Calculated properties

When Au2B2STe2Se in C2, #5 is calculated with r2SCAN, the ⟨d⟩ from the Au site to its 4 NNs is 2.696 angstrom.